Calculated properties

Calculations on IrTlCs₂Cl₆ (Fm3̄m) with r2SCAN+rVV10 yield a highest NQR line (Cl) of 19.5 MHz. Calculations on Ir₂VMg (P4/mmm) with DFT (r2SCAN) yield a highest NQR line (V) of 0.014 MHz. With r2SCAN+rVV10, we obtain for ZnNiCaSr (R3m) a highest NQR line (Zn) of 5.69 MHz. With r2SCAN+rVV10, we obtain for TaAg₃S₄ (P4̄3m) a highest NQR line (S) of 2.47 MHz. With r2SCAN+U, we obtain for RuNpBa₂O₆ (Fm3̄m) a highest NQR line (O) of 0.868 MHz.